DFT results

evGW0 from r²SCAN run on calcite-type BGaO3 finished: least direct gap by evGW0 = 7.58 eV
evGW0 from r²SCAN run on Al4GaP5 (No. 36) finished: least direct gap by evGW0 = 2.96 eV
evGW0 from r²SCAN run on BCLi (No. 194) finished: least direct gap by evGW0 = 2.11 eV